{"formula": "inverse spinel NiFe2O4", "sg": "No. 74", "xc": "r²SCAN+rVV10", "cell volume [Å³]": 283.9, "number of atoms in the cell": 28, "volume per atom [Å³]": 10.14}
{"formula": "15R-ZnS", "xc": "LDA", "unit-cell volume (hexagonal axes) [Å³]": 561.2, "number of atoms in the cell": 30}
{"formula": "Mg3Zn8InTe12", "sg": "P1", "xc": "HSEsol", "unit cell volume [Å³]": 1431, "number of formula units Z": 2, "volume per atom [Å³]": 29.82}
{"formula": "In2(C2O4)(SeO3)2·4H2O", "sg": "No. 2", "xc": "r²SCAN+rVV10", "unit cell volume (Z = 1) [Å³]": 294.6}